With r2SCAN+rVV10, we obtain for FeOTe (Pmma) a mean atomic volume of 17 Å³/atom.
With PBEsol, we obtain for CsPbSbBr6 (P312) a mean atomic volume of 43 Å³/atom.